We ran r2SCAN on monoclinic Sr5C2Te in P2/c, #13 and found that its conventional cell volume is 2502 Å³, its number of atoms in the cell is 64 and its volume per atom is 39.10 Å³.
When monoclinic Pt5PdGe2Si in Pm, #6 is calculated with MACE-MPA-0 (machine-learned potential), the conventional cell volume (Z = 1) is 138.8 Å³ and the volume per atom is 15.42 Å³.
We ran WC on InAl2AsSb2 in Imm2 and found that its conventional cell volume is 349.2 Å³ and its number of formula units Z is 2.
When monoclinic Zr4Pd3PtGe4 in Pm, #6 is calculated with PBEsol, the conventional cell volume is 200.9 Å³, the number of formula units Z is 1 and the volume per atom is 16.74 Å³.
When cubic RbBH4 in F-43m is calculated with PBE+D3, the conventional cell volume (24 atoms) is 326.4 Å³.
When orthorhombic Lu2Cr3O12 in Fddd, #70 is calculated with r²SCANh, the conventional cell volume is 1806 Å³, the number of atoms in the cell is 136 and the volume per atom is 13.28 Å³.
When Li2PdF6 in P42/mnm is calculated with r²SCAN+rVV10, the conventional cell volume is 188.1 Å³ and the number of atoms in the cell is 18.
When hexagonal Y3CdAl3Ge2 in P-62m, #189 is calculated with HSE06, the conventional cell volume is 188.2 Å³ and the number of formula units Z is 1.
We ran r2SCAN on Zn(NH2)Cl in I4mm and found that its conventional cell volume (Z = 8) is 656.0 Å³ and its volume per atom is 16.40 Å³.
When trigonal RhCo in P3m1, #156 is calculated with MACE-MPA-0 (machine-learned potential), the conventional cell volume is 51.55 Å³ and the number of atoms in the cell is 4.
When matlockite-type strontium fluoride chloride is calculated with B3LYP, the conventional cell volume (Z = 2) is 124.0 Å³.
When Pd4Cd3Ag2 in Immm is calculated with MACE-MPA-0 (machine-learned potential), the conventional cell volume is 313.5 Å³ and the number of atoms in the cell is 18.
When trigonal Ca3SnI8 in P3m1, #156 is calculated with rev-vdW-DF2, the conventional cell volume is 483.2 Å³, the number of atoms in the cell is 12 and the volume per atom is 40.27 Å³.
We ran r2SCAN on CoNbO3 in R-3 and found that its conventional cell volume (hexagonal axes) is 329.0 Å³, its number of atoms in the cell is 30 and its volume per atom is 10.97 Å³.
When Li4Ag4SO3 in Imm2 is calculated with SevenNet-0 (machine-learned potential), the conventional cell volume (Z = 2) is 387.9 Å³.
When YAuIn in P-62m is calculated with AM05, the conventional cell volume (9 atoms) is 199.5 Å³.